rhombohedral AlK5Ge8 (R-3m) by r2SCAN => splitting of the top two valence bands 0.15 eV